Simulation summary

Calculations on tetragonal Fe2NiPt9 [No. 123] with r2SCAN with spin–orbit coupling yield a magnetic anisotropy constant of -1.23 MJ/m³, a magnetic anisotropy energy of -0.45 meV per magnetic atom and a spin magnetisation of 0.74 T.
Calculations on tetragonal VPd8 [No. 139] with r2SCAN with spin–orbit coupling yield a magnetic anisotropy constant of 0.12 MJ/m³ and a magnetic anisotropy energy of 0.099 meV per magnetic atom.
Calculations on tetragonal YV2Ru2 [No. 139] with r2SCAN with spin–orbit coupling yield a magnetic anisotropy constant of 0.099 MJ/m³ and a magnetic anisotropy energy of 0.027 meV per magnetic atom.
With r2SCAN with spin–orbit coupling, we obtain for tetragonal CoRh9Ir2 [No. 123] a magnetic anisotropy constant of 0.98 MJ/m³ and a magnetic anisotropy energy of 1.0 meV per magnetic atom.
Calculations on CH6MnN10 [P21/c] with r2SCAN with spin–orbit coupling yield a magnetic anisotropy constant of 0.0085 MJ/m³ and a magnetic anisotropy energy of 0.010 meV per magnetic atom.
Calculations on Ni6RuPt5 [Immm] with r2SCAN with spin–orbit coupling yield a magnetic anisotropy constant of 6.34 MJ/m³, a magnetic anisotropy energy of 0.88 meV per magnetic atom, a magnetic anisotropy field of 24 T, a magnetic hardness parameter of 4.19, a bound on the energy product of 90 kJ/m³ and a spin magnetisation of 0.67 T.
Calculations on trigonal Rb3Hg2MnCl9 [No. 164] with r2SCAN with spin–orbit coupling yield a magnetic anisotropy constant of 0.0031 MJ/m³ and a magnetic anisotropy energy of 0.0080 meV per magnetic atom.
Calculations on orthorhombic Hf2Co2Si [No. 65] with r2SCAN with spin–orbit coupling yield a magnetic anisotropy constant of 1.02 MJ/m³ and a magnetic anisotropy energy of 0.25 meV per magnetic atom.
With r2SCAN with spin–orbit coupling, we obtain for Nb14WFe [P4/mmm] a magnetic anisotropy constant of 0.13 MJ/m³ and a magnetic anisotropy energy of 0.23 meV per magnetic atom.
With r2SCAN with spin–orbit coupling, we obtain for tetragonal LaFeP2 [No. 129] a magnetic anisotropy constant of 0.62 MJ/m³ and a magnetic anisotropy energy of 0.29 meV per magnetic atom.
With r2SCAN with spin–orbit coupling, we obtain for Pt2MnAl [P4/mmm] a magnetic anisotropy constant of -2.49 MJ/m³ and a magnetic anisotropy energy of -0.90 meV per magnetic atom.
Calculations on FeRu3Ga2 [P4/mmm] with r2SCAN with spin–orbit coupling yield a magnetic anisotropy constant of 0.39 MJ/m³ and a magnetic anisotropy energy of 0.19 meV per magnetic atom.
Calculations on antiperovskite Mn3IrN [Pm-3m] with r2SCAN with spin–orbit coupling yield a magnetic anisotropy constant of 9.25 MJ/m³ and a magnetic anisotropy energy of 1.2 meV per magnetic atom.
With r2SCAN with spin–orbit coupling, we obtain for cubic TaFeRuZn [No. 216] a magnetic anisotropy constant of 4.32 MJ/m³ and a magnetic anisotropy energy of 1.5 meV per magnetic atom.
With r2SCAN with spin–orbit coupling, we obtain for LaMnCuSi2 [I-4m2] a magnetic anisotropy constant of -0.45 MJ/m³, a magnetic anisotropy energy of -0.25 meV per magnetic atom and a spin magnetisation of 0.51 T.
With r2SCAN with spin–orbit coupling, we obtain for rhombohedral Li3In3RhO8 [No. 166] a magnetic anisotropy constant of -3.28 MJ/m³, a magnetic anisotropy energy of -3.5 meV per magnetic atom and a spin magnetisation of 0.07 T.
Calculations on tetragonal Zr4TiZn3 [No. 123] with r2SCAN with spin–orbit coupling yield a magnetic anisotropy constant of 0.054 MJ/m³ and a magnetic anisotropy energy of 0.051 meV per magnetic atom.
Calculations on Hf3Fe2Ru [P4/mmm] with r2SCAN with spin–orbit coupling yield a magnetic anisotropy constant of -1.11 MJ/m³ and a magnetic anisotropy energy of -0.33 meV per magnetic atom.
Calculations on orthorhombic YMn2C2 [No. 70] with r2SCAN with spin–orbit coupling yield a magnetic anisotropy constant of 0.46 MJ/m³.
Calculations on tetragonal CaCoP [No. 129] with r2SCAN with spin–orbit coupling yield a magnetic anisotropy constant of -0.31 MJ/m³, a magnetic anisotropy energy of -0.11 meV per magnetic atom and a spin magnetisation of 0.11 T.
With r2SCAN with spin–orbit coupling, we obtain for rhombohedral Ti2Fe3Ge2 [No. 160] a magnetic anisotropy constant of -0.57 MJ/m³, a magnetic anisotropy energy of -0.17 meV per magnetic atom and a spin magnetisation of 0.24 T.
Calculations on Mn2Ni3P [R-3m] with r2SCAN with spin–orbit coupling yield a magnetic anisotropy constant of -0.73 MJ/m³ and a magnetic anisotropy energy of -0.16 meV per magnetic atom.
With r2SCAN with spin–orbit coupling, we obtain for monoclinic Hf4Cr2In5 [No. 10] a magnetic anisotropy constant of 0.38 MJ/m³, a magnetic anisotropy energy of 0.27 meV per magnetic atom, a magnetic anisotropy field of 3.8 T, a magnetic hardness parameter of 2.77, a bound on the energy product of 12 kJ/m³ and a spin magnetisation of 0.25 T.
Calculations on orthorhombic MnInGaO4 [No. 74] with r2SCAN with spin–orbit coupling yield a magnetic anisotropy constant of 0.012 MJ/m³.
Calculations on tetragonal MnNi2AgN [No. 123] with r2SCAN with spin–orbit coupling yield a magnetic anisotropy constant of -1.51 MJ/m³ and a magnetic anisotropy energy of -0.54 meV per magnetic atom.
Calculations on cubic ScCoPtGa [No. 216] with r2SCAN with spin–orbit coupling yield a magnetic anisotropy constant of -3.89 MJ/m³ and a magnetic anisotropy energy of -1.5 meV per magnetic atom.
Calculations on orthorhombic CoIr3 [No. 65] with r2SCAN with spin–orbit coupling yield a magnetic anisotropy constant of 7.71 MJ/m³ and a magnetic anisotropy energy of 2.6 meV per magnetic atom.
With r2SCAN with spin–orbit coupling, we obtain for trigonal Sr3Fe2MoO9 [No. 164] a magnetic anisotropy constant of 0.031 MJ/m³.
With r2SCAN with spin–orbit coupling, we obtain for hexagonal Hf2TaMn3 [No. 194] a magnetic anisotropy constant of 4.75 MJ/m³ and a magnetic anisotropy energy of 0.99 meV per magnetic atom.
Calculations on RaReF6 [R-3m] with r2SCAN with spin–orbit coupling yield a magnetic anisotropy constant of -16.1 MJ/m³, a magnetic anisotropy energy of -13 meV per magnetic atom and a spin magnetisation of 0.28 T.
Calculations on monoclinic Tl2TcBr4Cl2 [No. 12] with r2SCAN with spin–orbit coupling yield a magnetic anisotropy constant of 0.61 MJ/m³ and a magnetic anisotropy energy of 0.96 meV per magnetic atom.
With r2SCAN with spin–orbit coupling, we obtain for monoclinic TiNi4Ir [No. 12] a magnetic anisotropy constant of 0.41 MJ/m³, a magnetic anisotropy energy of 0.060 meV per magnetic atom and a spin magnetisation of 0.11 T.